DFT results

VMgO2 in #12 was studied in r2SCAN+U, where its gain of a spin spiral over the lowest collinear order equals 10.3 meV per magnetic atom, its twist of the spin spiral equals 432 ° per nm, its period of the spin spiral equals 8 Å and its angle from collinear of the spiral's nearest spins that turn equals 65 °.
diiron silicide in #164 was studied in r2SCAN meta-GGA, where its gain of a spin spiral over the lowest collinear order equals 0.0 meV per magnetic atom, its share of a twist's cost that competing couplings take away equals 5 %, its angle from collinear of the spiral's nearest spins that turn equals 0.00 ° and its twist of the spin spiral equals 0 ° per nm.